compound; symmetry; theory; remark; result
Li7Ge2; Cmmm; r²SCAN; -; "elastic stiffness constant C11 67.6 GPa; elastic stiffness constant C12 21.8 GPa; elastic stiffness constant C13 12.6 GPa; elastic stiffness constant C22 79.1 GPa; elastic stiffness constant C23 -9.8 GPa; elastic stiffness constant C33 99.4 GPa"
TlCrO3; Pnma; r²SCAN+U; -; "elastic stiffness constant C11 335 GPa; elastic stiffness constant C12 118 GPa; elastic stiffness constant C13 156 GPa; elastic stiffness constant C22 298 GPa; elastic stiffness constant C23 131 GPa; elastic stiffness constant C33 329 GPa"
ZrTiSn; P-62m; r²SCAN; -; "elastic stiffness constant C11 195 GPa; elastic stiffness constant C12 76.3 GPa; elastic stiffness constant C13 97.5 GPa; elastic stiffness constant C33 136 GPa; elastic stiffness constant C44 76.4 GPa"
Ag2SnSeS2; Cmc21; r²SCAN+rVV10; -; "elastic stiffness constant C44 8.8 GPa; elastic stiffness constant C55 10.3 GPa; elastic stiffness constant C66 8.9 GPa"
Ba4PdCu; P2/m; r²SCAN+rVV10; -; elastic stiffness constant C46 -2.1 GPa
YScGa4; Immm; r²SCAN; -; "elastic stiffness constant C11 189 GPa; elastic stiffness constant C12 34.8 GPa; elastic stiffness constant C13 72.5 GPa; elastic stiffness constant C22 110 GPa; elastic stiffness constant C23 35.9 GPa; elastic stiffness constant C33 195 GPa"
Pd5Bi2Sb2; C2/m; r²SCAN; -; "elastic stiffness constant C11 83.0 GPa; elastic stiffness constant C12 76.2 GPa; elastic stiffness constant C13 75.9 GPa; elastic stiffness constant C22 105 GPa; elastic stiffness constant C23 76.5 GPa; elastic stiffness constant C33 122 GPa"
NiRh3Ge4; Pm; r²SCAN; -; "elastic stiffness constant C11 316 GPa; elastic stiffness constant C12 131 GPa; elastic stiffness constant C13 129 GPa; elastic stiffness constant C22 196 GPa; elastic stiffness constant C23 133 GPa; elastic stiffness constant C33 246 GPa"
MnPt4CuGa2; P4/mmm; r²SCAN; elastically unstable; "elastic stiffness constant C11 306 GPa; elastic stiffness constant C12 119 GPa; elastic stiffness constant C13 152 GPa; elastic stiffness constant C33 336 GPa; elastic stiffness constant C44 71.3 GPa; elastic stiffness constant C66 -13.9 GPa"
CaLaMg2Ag4; R-3m; r²SCAN; -; "elastic stiffness constant C11 63.8 GPa; elastic stiffness constant C12 49.3 GPa; elastic stiffness constant C13 47.7 GPa; elastic stiffness constant C33 75.7 GPa; elastic stiffness constant C44 9.4 GPa; elastic stiffness constant C14 5.2 GPa"
(NH4)2CrF5·6H2O; P-3c1; r²SCAN+U+rVV10; -; "elastic stiffness constant C11 40.4 GPa; elastic stiffness constant C12 27.6 GPa; elastic stiffness constant C13 15.3 GPa; elastic stiffness constant C33 68.8 GPa; elastic stiffness constant C44 12.0 GPa; elastic stiffness constant C14 -1.1 GPa"
Ba3Ga4Si2; C2/m; r²SCAN; -; "elastic stiffness constant C44 42.0 GPa; elastic stiffness constant C55 40.7 GPa; elastic stiffness constant C66 39.4 GPa; elastic stiffness constant C15 -4.0 GPa; elastic stiffness constant C25 -2.0 GPa; elastic stiffness constant C35 -7.8 GPa"